Crystal, Symmetry, System, Functional, Remark, Result
Ag2In2TeS3, C2, p-type carriers, HSE06+SOC, -, maximum power factor divided by relaxation time at 300 K 11 ×10¹⁰ W/(m K² s); maximum power factor divided by relaxation time at 600 K 26 ×10¹⁰ W/(m K² s); maximum power factor divided by relaxation time at 900 K 35 ×10¹⁰ W/(m K² s)
yttrium magnesium selenide Y4MgSe7, Cm, p-type carriers, HSE06+SOC, -, maximum power factor divided by relaxation time at 300 K 4.1 ×10¹⁰ W/(m K² s); maximum power factor divided by relaxation time at 600 K 10 ×10¹⁰ W/(m K² s); maximum power factor divided by relaxation time at 900 K 18 ×10¹⁰ W/(m K² s)
TeO2, Ima2, electrons, r²SCAN+SOC, -, maximum power factor divided by relaxation time at 300 K 14 ×10¹⁰ W/(m K² s); maximum power factor divided by relaxation time at 600 K 34 ×10¹⁰ W/(m K² s); maximum power factor divided by relaxation time at 900 K 50 ×10¹⁰ W/(m K² s)
lizardite-1T (Mg3Si2O5(OH)4), -, conduction electrons, r²SCAN+SOC, -, maximum power factor divided by relaxation time at 300 K 3.0 ×10¹⁰ W/(m K² s); maximum power factor divided by relaxation time at 600 K 8.2 ×10¹⁰ W/(m K² s); maximum power factor divided by relaxation time at 900 K 15 ×10¹⁰ W/(m K² s)
SrS2O7, P-1, p-type carriers, r²SCAN+SOC, "The holes are so heavy that they may hop rather than move in bands, which the calculation assumes", maximum power factor divided by relaxation time at 300 K 3.4 ×10¹⁰ W/(m K² s)
PbSO3, P21/m, conduction electrons, HSE06+SOC, -, highest power factor normalised by the relaxation time at 300 K with a Seebeck coefficient of magnitude no less than 100 microvolts per K 11 ×10¹⁰ W/(m K² s)
strontium lanthanum tantalum nitride SrLa2Ta2N6, I4/mmm, p-type carriers, r²SCAN+SOC, "The undoped crystal's own electrons and holes change the coefficient by 10 μV/K or more up to 10¹⁹ per cm³ at 600 K and up to 10²⁰ at 900 K, and the second set's often at heavier doping and lower temperature too. Those values, of which some even have their sign reversed, hang on the gap, and on giving electrons and holes the same relaxation time. r2SCAN usually makes a gap too narrow. HSE06 gives these bands a gap of 0.84 eV", maximum power factor divided by relaxation time at 300 K 6.2 ×10¹⁰ W/(m K² s); maximum power factor divided by relaxation time at 600 K 18 ×10¹⁰ W/(m K² s); maximum power factor divided by relaxation time at 900 K 28 ×10¹⁰ W/(m K² s)
Ba2P2TeO9, P-1, electrons, HSE06+SOC, -, maximum power factor divided by relaxation time at 300 K 6.8 ×10¹⁰ W/(m K² s); maximum power factor divided by relaxation time at 600 K 12 ×10¹⁰ W/(m K² s); maximum power factor divided by relaxation time at 900 K 13 ×10¹⁰ W/(m K² s)